First-principles data

DFT-r2SCAN gives B<sub>5</sub>ScW<sub>4</sub> [Cmcm] a shear modulus of 205 GPa and a Young's modulus of 503 GPa.

DFT-r2SCAN predicts that PbSc<sub>3</sub> [Pm-3m] has a shear modulus of 42 GPa and a Young's modulus of 104 GPa.